Simulation summary

According to r²SCAN+U+rVV10, triclinic Rh₂NiF₁₂ in P-1 (temp. 300 K) has a heat capacity at constant volume (Cv) of 2.77 MJ/(m³ K). At the DFT (r2SCAN) level, tetragonal FeErSi in P4/nmm shows a second-largest principal plasma energy ħω_p as a fraction of the largest of 1, a solar absorption efficiency of a flat surface of 50 %, a T_vis (daylight, 10 nm thick film) of 35 %, a plasmonic figure of merit −ε′/ε″ at 633 nm of 0.00, a reflectance at 633 nm of 49 % and a polarization-dependent reflectance difference (633 nm) of 8 points. According to r²SCAN+rVV10, monoclinic TaCs₂Br₄F₂ in C2/m has a Bader volume averaged over Cs sites of 37.2 Å^3, a Bader volume averaged over Ta sites of 12.6 Å^3, a Bader volume averaged over Br sites of 38.8 Å^3 and a Bader volume averaged over F sites of 17.7 Å^3. According to r²SCAN with HSE06 band edges, a substitutional chromium impurity at the tin site in orthorhombic Sn₂Al₂Ca₂O₉ in Pbcn has a number of unpaired electrons per defect of charge +2 of 0.00, a number of unpaired electrons per defect of charge +1 of 1, a number of unpaired electrons per defect of charge 0 of 2 and a number of unpaired electrons per defect of charge -1 of 3. According to r²SCAN+rVV10, MgIn4SnSe8 in R3m has an absorption cross section per particle volume (C_abs/V) for a small sphere immersed in water, 400 to 700 nm of 4.7 μm²/μm³ and an absorption cross section per particle volume (C_abs/V) for a small sphere immersed in water, 700 to 1350 nm of 2.4 μm²/μm³. According to hybrid DFT (HSE06), monoclinic CaScO₅As in C2/c has a high-frequency dielectric constant of 3.24, an index of refraction (n) of 1.80, a birefringence Δn of 0.108, an electronic zero-frequency reflectivity R(0) of 0.082 and an electronic polarizability αe of 10.6 Å³ per formula unit. At the DFT (r2SCAN) level, hexagonal PtZr₆Ge₂ in P-62m shows a lightness (L*) of 79, an a* coordinate in CIELAB color space of -1, a b* of 4 and a chroma (C*ab) of 4. At the DFT (r2SCAN) level, hexagonal Cd₃Tb in P6₃/mmc shows an interband contribution to ε2 at 0.5 eV of 96, an interband contribution to ε2 at 0.75 eV of 65, an interband contribution to ε2 at 1 eV of 42, an interband contribution to ε2 at 1.25 eV of 30, an interband contribution to ε2 at 1.5 eV of 24 and an interband contribution to ε2 at 2 eV of 13. According to HSE12, tetragonal Mo₂₃HfGe₈ in I-4m2 has a density of states N(E) averaged over approximately EF ± 0.4 eV of 0.372 states/eV per atom. At the DFT (r2SCAN) level, Mo3Sb7 in Im-3m shows a PDOS(EF) of molybdenum 4d orbitals per eV per atom of Mo of 1.54, a PDOS(EF) of antimony 5s orbitals per eV per atom of Sb of 0.022 and a PDOS(EF) of antimony 5p orbitals per eV per atom of Sb of 0.56. At the r²SCAN with HSE06 band edges level, a substitutional zirconium impurity at the tantalum site in orthorhombic tantalum(V) nitride (4c site (0, 0.2, 0.25), in equilibrium with the host's decomposition products) shows a defect formation enthalpy with the Fermi energy at midgap of 0.75 eV. According to DFT (r2SCAN), tetragonal Ir₂La₃B₂N₃ in I4/mmm has a lightness (L*) of 66, an a* coordinate in CIELAB color space of 2, a b* of 0.00 and a chroma (C*ab) of 2.